DFT results

Formula	Space group	Method	Remark	Magnetic moment [μB/formula unit]
PtGaSi	No. 166	r2SCAN meta-GGA	-	0.00
BaCu6S4	No. 139	r2SCAN meta-GGA	-	0.00
Y3InO6	No. 206	r2SCAN meta-GGA	-	0.00
MnPt2Al4	No. 166	r2SCAN meta-GGA	other calculations of this phase find no net moment	3.63